Simulation summary

formula, symmetry, system, method, result
HfNiPd, Amm2, -, r²SCAN, mean Bader basin volume (Hf) 13.0 Å³; mean Bader basin volume (Ni) 14.5 Å³; mean Bader basin volume (Pd) 18.4 Å³
Ho2O2Se, P-3m1, electrons, r2SCAN+SOC, Seebeck coefficient at 600 K (doping 1e+18 per cm³) -589 μV/K; Seebeck coefficient at 600 K (doping 1e+19 per cm³) -392 μV/K; Seebeck coefficient at 600 K (doping 1e+20 per cm³) -205 μV/K; Seebeck coefficient at 600 K (doping 1e+21 per cm³) -73 μV/K